DFT results

[AM05] Nb4Mo in I4/m: density of electronic states g(E) within roughly 0.2 eV on either side of the Fermi level = 1.131 states/eV per atom
[RPA, on the try's structure] monoclinic KO₂ in C2/c, no. 15 (remark: too small to rank the orders): RPA energy difference ΔE = E(AFM) − E(FM) = -1 meV per magnetic atom
[r2SCAN meta-GGA] V₃Rh–InGaAs₂ (001) interface: interface energy = 1.03 J m⁻²
[EAM (force field)] cubic PtNiTa₆ in Pm3̄, no. 200: speed of sound (shear waves, polycrystal) = 1.633 km s⁻¹, Debye characteristic temperature from elastic data = 211.6 K
[HSE06 hybrid DFT] In3GaAl2As6 in Cm: atomic volume = 25.4 Å3/atom
[r2SCAN meta-GGA] YScAu4Zn2 in R-3m: average QTAIM atomic volume of Y = 14.5 Å^3, average QTAIM atomic volume of Sc = 10.3 Å^3, average QTAIM atomic volume of Au = 24.1 Å^3, average QTAIM atomic volume of Zn = 13.9 Å^3
[r2SCAN+rVV10] triclinic C₁₃H₂₀O₃ in P1̄, no. 2: E_hull = 110 meV atom⁻¹, atomisation energy per atom = 4.60 eV per atom, density = 1.34 g/cm^3
[r2SCAN meta-GGA] YPt5Al2 in I4/mmm, neutral Pt vacancy, site 2b at 0 0 0.5, Pt-rich: energy of formation with atoms fixed at their unrelaxed positions = 1.27 eV, change in total magnetic moment = 0.0 μB
[r2SCAN+U] rhombohedral TaFeMn₂O₆ in R3, no. 146: magnetic moment per atom = 0.50 μB/atom
[r2SCAN meta-GGA] cubic Ga₇Pd₃ in Im3̄m, no. 229, neutral Ga monovacancy (V_Ga), under gallium-rich conditions, 12d position at fractional coordinates 0.25, 0, 0.5: energy of formation with atoms fixed at their unrelaxed positions = 1.42 eV, change in total magnetic moment = 0.0 μB
[r2SCAN meta-GGA] rhombohedral In₃TlNa₄O₈ in R3̄m, no. 166: E_hull = 5 meV atom⁻¹, atomisation energy per atom = 3.98 eV per atom, density = 6.31 g/cm^3, SOC-corrected formation energy = -1.701 eV per atom
[r2SCAN meta-GGA] Zr4TiIn3 in I4/mmm: In 5p PDOS per atom integrated over occupied states = 2.4, occupied In 5p band center relative to the Fermi level = -2.51 eV